Q: What does diffusion Monte Carlo on cohesion (with LDA's fixed nodes) give for α-O2Te?
A: The diffusion Monte Carlo cohesive energy is 3.49 eV/atom.
Experimentally, it has a cohesive energy of 3.57 eV per atom (heats of formation).

Q: What does diffusion Monte Carlo on cohesion (with LDA's fixed nodes) give for Mg3SeTe2 (Cc, #9)?
A: The diffusion Monte Carlo cohesive energy is 3.25 eV/atom.